GeO8Si3 (P2/m, #10)
functional: PET-OMAD-S (machine-learned potential)
softest optical mode frequency at q = 0 (negative if unstable): 192.5 cm⁻¹
average linear CTE at 300 K: 4.585 10⁻⁶/K
average Grüneisen parameter at 300 K: 1.189
C_p at 300 K: 181.7 J/(mol K)
S(298.15 K): 122.5 J/(mol K)

CaCd2Sb2 (P-3m1)
functional: DFT (PBEsol)
softest optical mode frequency at q = 0 (negative if unstable): 43.75 cm⁻¹
average linear CTE at 300 K: 15.79 10⁻⁶/K
α_⊥c(300 K): 13.11 10⁻⁶/K
CTE ∥ c at 300 K: 21.14 10⁻⁶/K
average Grüneisen parameter at 300 K: 1.464
C_p at 300 K: 124.20 J/(mol K)

GaSc2Al3N6 (P3m1)
functional: PET-OMAD-S (machine-learned potential)
softest optical mode frequency at q = 0 (negative if unstable): 107.3 cm⁻¹
average linear CTE at 300 K: 9.601 10⁻⁶/K
average Grüneisen parameter at 300 K: 2.012
C_p at 300 K: 223.2 J/(mol K)
S(298.15 K): 183.4 J/(mol K)

Rh-Pt compound RhPt (P4/nmm, #129)
functional: DFT (PBEsol)
softest optical mode frequency at q = 0 (negative if unstable): 89.22 cm⁻¹
average linear CTE at 300 K: 7.842 10⁻⁶/K
average Grüneisen parameter at 300 K: 2.383
C_p at 300 K: 50.46 J/(mol K)
S(298.15 K): 71.30 J/(mol K)

As2Ga2InSb (Cm, #8)
functional: DFT (PBEsol)
softest optical mode frequency at q = 0 (negative if unstable): 53.26 cm⁻¹
average linear CTE at 300 K: 5.630 10⁻⁶/K
average Grüneisen parameter at 300 K: 0.656
C_p at 300 K: 142.26 J/(mol K)
S(298.15 K): 224.88 J/(mol K)

Be2N3Sb (Cmc21, #36)
functional: PET-OMAD-S (machine-learned potential)
softest optical mode frequency at q = 0 (negative if unstable): 149.0 cm⁻¹
average linear CTE at 300 K: 3.712 10⁻⁶/K
average Grüneisen parameter at 300 K: 0.716
C_p at 300 K: 91.98 J/(mol K)
S(298.15 K): 68.16 J/(mol K)

Lu2SSe2 (Immm)
functional: DFT (PBEsol)
softest optical mode frequency at q = 0 (negative if unstable): 69.80 cm⁻¹
average linear CTE at 300 K: 10.40 10⁻⁶/K
average Grüneisen parameter at 300 K: 0.909
C_p at 300 K: 120.10 J/(mol K)
S(298.15 K): 191.85 J/(mol K)

C5Si4Ti (I-4m2, #119)
functional: r2SCAN meta-GGA
softest optical mode frequency at q = 0 (negative if unstable): 160.3 cm⁻¹
average linear CTE at 300 K: 2.017 10⁻⁶/K
average Grüneisen parameter at 300 K: 0.580
C_p at 300 K: 145.0 J/(mol K)
S(298.15 K): 105.2 J/(mol K)

MgNOSc (P4/mmm, #123)
functional: DFT (PBEsol)
softest optical mode frequency at q = 0 (negative if unstable): 248.6 cm⁻¹
average linear CTE at 300 K: 9.334 10⁻⁶/K
α_⊥c(300 K): 10.07 10⁻⁶/K
CTE ∥ c at 300 K: 7.867 10⁻⁶/K
average Grüneisen parameter at 300 K: 1.720
C_p at 300 K: 77.36 J/(mol K)

GeMg3N (Pm-3m, #221)
functional: DFT (PBEsol)
softest optical mode frequency at q = 0 (negative if unstable): 163.6 cm⁻¹
average linear CTE at 300 K: 13.94 10⁻⁶/K
average Grüneisen parameter at 300 K: 1.479
C_p at 300 K: 111.30 J/(mol K)
S(298.15 K): 127.35 J/(mol K)

potassium gold selenide (KAuSe) (Cmcm, #63)
functional: DFT (PBEsol)
softest optical mode frequency at q = 0 (negative if unstable): 11.30 cm⁻¹
average linear CTE at 300 K: 36.94 10⁻⁶/K
average Grüneisen parameter at 300 K: 1.116
C_p at 300 K: 75.42 J/(mol K)
S(298.15 K): 146.73 J/(mol K)

thallium indium sulfide (TlInS2) (R3m, #160)
functional: DFT (PBEsol)
softest optical mode frequency at q = 0 (negative if unstable): 50.59 cm⁻¹
average linear CTE at 300 K: 18.06 10⁻⁶/K
α_⊥c(300 K): 10.86 10⁻⁶/K
CTE ∥ c at 300 K: 32.47 10⁻⁶/K
average Grüneisen parameter at 300 K: 1.724
C_p at 300 K: 97.52 J/(mol K)

GaAl3PAs3 (Pm)
functional: PET-OMAD-S (machine-learned potential)
softest optical mode frequency at q = 0 (negative if unstable): 71.81 cm⁻¹
average linear CTE at 300 K: 4.354 10⁻⁶/K
average Grüneisen parameter at 300 K: 0.553
C_p at 300 K: 177.36 J/(mol K)
S(298.15 K): 221.68 J/(mol K)

indium copper hafnium selenide (InCuHfSe3) (Cmcm, #63)
functional: DFT (PBEsol)
softest optical mode frequency at q = 0 (negative if unstable): 31.28 cm⁻¹
average linear CTE at 300 K: 23.73 10⁻⁶/K
average Grüneisen parameter at 300 K: 1.584
C_p at 300 K: 149.46 J/(mol K)
S(298.15 K): 255.36 J/(mol K)

O2SSc2 (P-3m1, #164)
functional: DFT (PBEsol)
softest optical mode frequency at q = 0 (negative if unstable): 193.7 cm⁻¹
average linear CTE at 300 K: 8.912 10⁻⁶/K
α_⊥c(300 K): 8.132 10⁻⁶/K
CTE ∥ c at 300 K: 10.47 10⁻⁶/K
average Grüneisen parameter at 300 K: 1.585
C_p at 300 K: 101.65 J/(mol K)

GeO8Si2Sn (P2/m, #10)
functional: r2SCAN meta-GGA
softest optical mode frequency at q = 0 (negative if unstable): 155.0 cm⁻¹
average linear CTE at 300 K: 4.136 10⁻⁶/K
average Grüneisen parameter at 300 K: 1.149
C_p at 300 K: 193.1 J/(mol K)
S(298.15 K): 146.6 J/(mol K)